| Crystal | Symmetry | Functional | Remark | Result | experimental value |
|---|---|---|---|---|---|
| BaIrInGe | P4/nmm | r2SCAN meta-GGA | - | energy above hull 98 meV/atom; cohesive energy 4.45 eV/atom; states at Fermi level 0.26 per eV per atom; unenhanced Sommerfeld coefficient 2.40 mJ/(mol K²); density 7.84 g/cm³; formation energy with spin-orbit coupling -0.573 eV/atom | - |
| Hf3Zn3N | Fd-3m | r2SCAN meta-GGA | - | isochoric heat capacity (50 K) 50.4 J/(mol K); isochoric heat capacity (100 K) 107.8 J/(mol K); isochoric heat capacity (200 K) 146.3 J/(mol K); isochoric heat capacity (298 K) 159.6 J/(mol K); isochoric heat capacity (600 K) 170.1 J/(mol K); isochoric heat capacity (1000 K) 172.9 J/(mol K) | - |
| NbB | Pnma | DFT (PBEsol) | - | lowest optical phonon at the zone centre (negative if imaginary) 210.0 cm⁻¹; mean linear thermal expansion coefficient at 300 K 4.766 10⁻⁶/K; mean Grüneisen parameter at 300 K 1.472; heat capacity at constant pressure at 300 K 36.84 J/(mol K); entropy at 298.15 K 30.98 J/(mol K) | NbB (Cmcm): standard entropy = 8.91 cal/(mol K) (298 K); NbB (δ, CrB type, Cmcm): linear thermal expansion coefficient = 12.9 10⁻⁶/K |
| glassy TiO2-La2O3 (molar ratio 95.8:4.2) | - | r²SCAN+rVV10 | a learned potential made the glass | vibrational entropy at 300 K 2.12 k_B per atom; zero-point energy 73.3 meV/atom | - |
| Ca4Au3 | R-3m | r2SCAN meta-GGA | - | energy above hull 58 meV/atom; cohesive energy 3.38 eV/atom; states at Fermi level 0.82 per eV per atom; unenhanced Sommerfeld coefficient 13.58 mJ/(mol K²); density 6.71 g/cm³; formation energy with spin-orbit coupling -0.738 eV/atom | - |
| V4Cr2Ge3C3 | C2/c | r2SCAN meta-GGA | - | energy above hull 31 meV/atom; cohesive energy 5.38 eV/atom; states at Fermi level 0.62 per eV per atom; unenhanced Sommerfeld coefficient 17.6 mJ/(mol K²); density 6.66 g/cm³ | - |
| GaAl3Sb3As | Pm | r2SCAN meta-GGA | - | lowest optical phonon at the zone centre (negative if imaginary) 51.87 cm⁻¹; mean linear thermal expansion coefficient at 300 K 5.409 10⁻⁶/K; mean Grüneisen parameter at 300 K 0.697; heat capacity at constant pressure at 300 K 183.36 J/(mol K); entropy at 298.15 K 256.64 J/(mol K) | - |
| CuCdGaS3 | Cm | r2SCAN meta-GGA | - | isochoric heat capacity (50 K) 43.2 J/(mol K); isochoric heat capacity (100 K) 82.2 J/(mol K); isochoric heat capacity (200 K) 123.0 J/(mol K); isochoric heat capacity (298 K) 136.2 J/(mol K); isochoric heat capacity (600 K) 145.8 J/(mol K); isochoric heat capacity (1000 K) 148.2 J/(mol K) | - |
| Ba2ZnSi | Amm2 | r2SCAN meta-GGA | - | energy above hull 59 meV/atom; cohesive energy 2.90 eV/atom; states at Fermi level 0.30 per eV per atom; unenhanced Sommerfeld coefficient 2.80 mJ/(mol K²); density 4.51 g/cm³ | - |
| YSi | Cmcm | r2SCAN meta-GGA | - | energy above hull 29 meV/atom; cohesive energy 5.27 eV/atom; states at Fermi level 0.56 per eV per atom; unenhanced Sommerfeld coefficient 2.66 mJ/(mol K²); density 4.45 g/cm³ | YSi (Bf, Cmcm): density = 4.5 g/cm³ |
| Sc3SnO | Pm-3m | r2SCAN meta-GGA | - | energy above hull 79 meV/atom; cohesive energy 5.25 eV/atom; states at Fermi level 1.03 per eV per atom; unenhanced Sommerfeld coefficient 12.10 mJ/(mol K²); density 5.14 g/cm³; formation energy with spin-orbit coupling -1.612 eV/atom | - |
| FeAl4 | I4/m | PBEsol+DMFT | - | electronic heat capacity coefficient γ 7.495 mJ/(mol K²) | - |
| Y5ScAl4 | P4/mmm | r2SCAN meta-GGA | - | energy above hull 58 meV/atom; cohesive energy 4.25 eV/atom; states at Fermi level 0.38 per eV per atom; unenhanced Sommerfeld coefficient 9.0 mJ/(mol K²); density 4.02 g/cm³ | - |
| ZrTi4S8 | R-3m | r2SCAN meta-GGA | - | energy above hull 21 meV/atom; cohesive energy 5.35 eV/atom; states at Fermi level 0.53 per eV per atom; unenhanced Sommerfeld coefficient 16.1 mJ/(mol K²); density 3.65 g/cm³ | - |
| defect chalcopyrite CdGa2S4 | - | a learned potential, harmonic, at constant volume, without any electrons' part, on a structure that the potential relaxed and DFT didn't | - | harmonic heat capacity at 298 K by a learned potential 155.4 J/(mol K) | heat capacity = 162 J/(mol K) (300 K) |
| Sc3Ru2Cu | Cmmm | r2SCAN meta-GGA | - | energy above hull 3 meV/atom; cohesive energy 5.29 eV/atom; states at Fermi level 0.41 per eV per atom; unenhanced Sommerfeld coefficient 5.76 mJ/(mol K²); density 6.74 g/cm³ | - |
| RuCoNi2Si8 | R-3m | PBEsol+DMFT | - | electronic heat capacity coefficient γ 7.57 mJ/(mol K²) | - |
| Ca2Fe2Co3C4 | Fmmm | r2SCAN meta-GGA | - | energy above hull 214 meV/atom; cohesive energy 5.28 eV/atom; states at Fermi level 0.16 per eV per atom; unenhanced Sommerfeld coefficient 4.2 mJ/(mol K²); density 5.96 g/cm³ | - |
| La3CO2 | P-3m1 | r2SCAN meta-GGA | - | energy above hull 37 meV/atom; cohesive energy 6.31 eV/atom; states at Fermi level 0.24 per eV per atom; unenhanced Sommerfeld coefficient 3.42 mJ/(mol K²); density 6.83 g/cm³ | - |
| glassy Al2O3–MgO (57.5 mol% Al2O3, 42.5 mol% MgO) | - | r²SCAN+rVV10 | a learned potential made the glass | vibrational entropy at 300 K 1.68 k_B per atom; zero-point energy 87.3 meV/atom | - |
| Pd9Sn2Te | P4/mmm | r2SCAN meta-GGA | - | energy above hull 41 meV/atom; cohesive energy 4.19 eV/atom; states at Fermi level 0.39 per eV per atom; unenhanced Sommerfeld coefficient 11.2 mJ/(mol K²); density 11.24 g/cm³; formation energy with spin-orbit coupling -0.377 eV/atom | - |
| V2Rh3Ir3 | Pmmm | r2SCAN meta-GGA | - | energy above hull 8 meV/atom; cohesive energy 6.36 eV/atom; states at Fermi level 0.45 per eV per atom; unenhanced Sommerfeld coefficient 8.48 mJ/(mol K²); density 15.04 g/cm³; formation energy with spin-orbit coupling -0.483 eV/atom | - |
| Hf2MoC3 | C2/m | PBEsol+DMFT | - | electronic heat capacity coefficient γ 3.636 mJ/(mol K²) | - |
| NiMnTaO6 | P42nm | r²SCAN+U | - | energy above hull 92 meV/atom; states at Fermi level 0.05 per eV per atom; unenhanced Sommerfeld coefficient 0.99 mJ/(mol K²); density 7.05 g/cm³; formation energy with spin-orbit coupling -2.070 eV/atom | - |